Computed values

Calculations on the interface between Au(001) and TiSi(110) (FeB type) with r2SCAN+rVV10 yield a W$_{sep}$ of 2.57 J/m², an adhesion work (no more than twice the surface energy of the metal) of 2.57 J/m², an equilibrium contact angle of 33 deg and a vertical distance across the interface of 1.50 angstrom.

With PBEsol, we obtain for trigonal AlSiO$_{3}$ [P-31m] an electron band mass of 1.06 m_0.

Calculations on monoclinic BiSb$_{3}$S$_{6}$ [P2$_{1}$/m] with HSE06+SOC yield a Seebeck coefficient S of the undoped material at 600 K of -637 μV K⁻¹ and a Seebeck coefficient S of the undoped material at 900 K of -387 μV K⁻¹.

Calculations on Y2Ni [Cmc21] with r²SCAN yield a per-atom electron population of the occupied Y(4d) states of 2.1, a centre of gravity of the occupied Y 4d states with respect to the Fermi energy of -1.56 eV, a per-atom electron population of the occupied Ni(3d) states of 8.9 and a centre of gravity of the occupied Ni 3d states with respect to the Fermi energy of -1.97 eV.

Calculations on orthorhombic SrPd$_{6}$Cu$_{6}$ [Immm] with r²SCAN yield a per-atom electron population of the occupied Pd(4d) states of 9.5, a centre of gravity of the occupied Pd 4d states with respect to the Fermi energy of -2.52 eV, a per-atom electron population of the occupied Cu(3d) states of 9.8 and a centre of gravity of the occupied Cu 3d states with respect to the Fermi energy of -2.55 eV.

Calculations on rhombohedral BaPb$_{2}$Ti$_{2}$O$_{7}$ [R32] with r²SCAN yield a m$_{e}$* (DOS) of 5.2 m_0, an effective density of states at the conduction band edge at 300 K of 3e+20 cm⁻³, a CB1–CB2 separation of 0.20 eV, an effective hole mass of 1.7 m_0, a valence band DOS mass of 1.5 m_0 and an effective density of states for holes at T = 300 K of 4.8e+19 cm⁻³.

With r²SCAN, we obtain for tetragonal CoPt$_{9}$Ga$_{2}$ [P4/mmm] an unscreened plasma frequency of 4.65 eV, a root mean square (RMS) electron velocity on the Fermi surface of 4.08 ×10⁵ m/s, an interconnect figure of merit ρλ of 10.1 ×10⁻¹⁶ Ω m², a minimum plasma energy ħω_p of 3.96 eV, a maximum plasma frequency of 4.95 eV and a figure of merit ρλ along the optimal transport axis of 8.99 ×10⁻¹⁶ Ω m².

Calculations on LiAg2AsSe4 [I-4] with r2SCAN+rVV10 yield a principal EFG component V$_{zz}$ at the Li site of -0.04 ×10²¹ V/m², an EFG asymmetry parameter η at the Li site of 0.00, a modulus of the lithium nuclear quadrupole coupling e²Qq/h of 0.039 MHz, a highest-frequency Li NQR line of 0.019 MHz, a principal EFG component V$_{zz}$ at the As site of -0.101 ×10²¹ V/m² and an EFG asymmetry parameter η at the As site of 0.00.

Calculations on hexagonal NiO$_{2}$ [P6$_{3}$mc] with r2SCAN and r2SCAN+U and r2SCAN+U+rVV10 (remark: signs depend on the cell's orientation) yield an electronic term of the EO tensor element r$_{51}$ of 0.37 pm/V, an electronic term of the EO tensor element r$_{33}$ of -0.26 pm/V and an electronic term of the EO tensor element r$_{13}$ of 0.12 pm/V.

Calculations on Al$_{2}$O$_{3}$(0001) (R-3c) with a BaSiO$_{3}$(001) (P2$_{1}$2$_{1}$2$_{1}$) overlayer with r2SCAN+rVV10 yield a W$_{sep}$ of 1.79 J/m², a shortest nearest-neighbor distance across the interface of 1.77 angstrom and an interfacial dipole energy of -0.940 eV.

With r²SCAN, we obtain for MgTiCu4Al2 [P4/mmm] a L* value of 76, a CIELAB a* (+ red, − green) of 3, a b* of 0.00 and a chroma (C*$_{ab}$) of 3.

Calculations on La2AuZn3 [Fmmm] with r²SCAN yield a PDOS(E$_{F}$) of lanthanum 5d orbitals per eV per atom of La of 1.22, a PDOS(E$_{F}$) of lanthanum 4f orbitals per eV per atom of La of 0.15, a PDOS(E$_{F}$) of gold 5d orbitals per eV per atom of Au of 0.061 and a PDOS(E$_{F}$) of zinc 3d orbitals per eV per atom of Zn of 0.010.